Calculated properties

Formula, Space group, Case, Theory, Remark, Result
orthorhombic Pt₂BaP₄, "Immm, #71", -, r2SCAN+SOC, -, density of states within about 0.2 eV of the Fermi level 0.205 states/eV per atom
cubic Au(111) on orthorhombic Tl₂BeF₄(100), -, -, r2SCAN+rVV10, -, shortest distance across 2.57 Å; interface dipole 0.498 eV
xenotime YPO4, I41/amd, -, r²SCAN, -, isochoric specific heat at 298 K 0.535 J/(g K)
MgCdSeS, P1, -, r²SCAN, without LO-TO splitting, highest zone-center phonon frequency 354 cm-1
tetragonal Cu₂LiP₂, "I4/mmm, #139", -, r²SCAN, -, bulk modulus 100 GPa
Rb2TaPo3O12, R-3m, -, r²SCAN, -, nearest neighbours (Ta–O) 1.97 Å; nearest neighbours (Po–O) 2.05 Å; nearest neighbours (Rb–O) 3.24 Å
monoclinic C₁₀H₄Br₄N₂, "Cc, #9", -, r2SCAN+D3(BJ), without LO-TO splitting, highest zone-center phonon frequency 3211 cm-1
Zn3(AsO4)2, P21/c, self-trapped hole, r²SCAN, -, trapping energy 0.72 eV; level above valence band 2.33 eV; distortion energy 1.61 eV
Na3TiV3O8, C2/m, -, r2SCAN+U, -, magnetisation 0.14 T
cubic LiTl(110) on rhombohedral GeTe(11-20), -, -, r2SCAN+rVV10, -, shortest distance across 2.70 Å; interface dipole -0.90 eV
tetragonal Nb₉O₂₅P, "I-4, #82", "manganese-for-niobium substitution (Mn(Nb)), 8g (0.11, 0.22, -0.01)", r2SCAN with HSE06 band edges, "further charges may be stable; By its imaginary polar vibration the perfect crystal would distort at 0 K, and these numbers are for the undistorted form", unpaired electrons (charge +2) 0.00; unpaired electrons (charge -1) 3; unpaired electrons (charge -2) 4
CsSrCO3F, P-6m2, -, GGA-PBEsol, -, lowest optical phonon at the zone centre (negative if imaginary) 88.79 cm⁻¹; mean electronic relative permittivity 2.602; long-wavelength refractive index (mean over directions) 1.613; birefringence (extraordinary less ordinary index) -0.110
tetragonal Pd₄Nb, "I4/m, #87", "-1.5% equibiaxial strain in (001), other strain components zero", LDA, -, density of states within about 0.2 eV of the Fermi level 0.787 states/eV per atom
trigonal PaTlCsBr₆, "P-31c, #163", -, r2SCAN+rVV10, -, site moments (Pa) 0.97 μB
cubic MgO(100) on rhombohedral ZrCl₂(0001), -, -, r2SCAN+rVV10, -, work of separation 0.332 J/m²; shortest distance across 3.04 Å; interface dipole 0.341 eV
tetragonal BeSrAsH, "P4/nmm, #129", "neutral vacant strontium site (Va(Sr)), 32-atom supercell, elemental reference states", LDA, doubtful: it includes the strain energy of another functional's geometry, formation energy 5.4 eV
monoclinic InCrB₂F₈, "C2/m, #12", -, r2SCAN+U, -, mean Bader charge (In) 0.76 e; mean Bader charge (Cr) 1.09 e; mean Bader charge (B) 2.52 e; mean Bader charge (F) -0.86 e
alpha-Si₃N₄, -, "manganese-for-silicon substitution (Mn(Si)), Wyckoff position 6c at (0.08, 0.51, 0)", r2SCAN with HSE06 band edges, further charges may be stable, transition level above valence band (+1/0) 1.41 eV; transition level below conduction band (+1/0) 4.73 eV; transition level above valence band (0/-1) 2.39 eV; transition level below conduction band (0/-1) 3.75 eV; transition level above valence band (-1/-2) 3.70 eV; transition level below conduction band (-1/-2) 2.44 eV
rhombohedral MnCaO₂, "R-3m, #166", -, r2SCAN+U, without LO-TO splitting, highest zone-center phonon frequency 492 cm-1
tetragonal HfSiO₄(100) on tetragonal Y₂Ge₂O₇(100), -, -, r2SCAN+rVV10, -, work of separation 1.47 J/m²; shortest distance across 1.88 Å; interface dipole -0.177 eV
orthorhombic AlMoSc, "Amm2, #38", -, r²SCAN, -, elastic constant (C44) 63.5 GPa; elastic constant (C55) 51.5 GPa; elastic constant (C66) 47.5 GPa
orthorhombic La₃CmO₇, "Cmcm, #63", -, r²SCAN, -, formation energy -3.4 eV/atom
tetragonal Pd₁₅Hf₄Mg, "P4/mmm, #123", -, r²SCAN, -, absorption of a small sphere in water (400 to 700 nm) 7.6 μm²/μm³; absorption of a small sphere in water (700 to 1350 nm) 2.1 μm²/μm³
NaY(PO4)F, C2/m, O on F's site, HSE, -, transition level above valence band (0/-1) 2.34 eV; transition level below conduction band (0/-1) 5.17 eV